First-principles data

According to r2SCAN, SrCaCd2O4 [Cmmm] has an electron band mass of 0.20 m_0.